First-principles data

crystal; space group; method; result
Al2B4N5P; R3; r2SCAN; volume of the unit cell (hexagonal axes, 36 atoms) 317.0 Å³
trigonal In₂GaAlTe₄; P3m1; r2SCAN+rVV10; "volume of the unit cell 266.1 Å³; number of formula units Z 1; volume per atom 33.26 Å³"
triclinic HfZrBr₇Cl; P1; PET-OMAD-S+D3(BJ) (machine-learned potential); "volume of the unit cell 290.6 Å³; number of formula units Z 1; volume per atom 29.06 Å³"
trigonal HfZrCN; P3m1; r2SCAN; "volume of the unit cell (4 atoms) 49.34 Å³; volume per atom 12.33 Å³"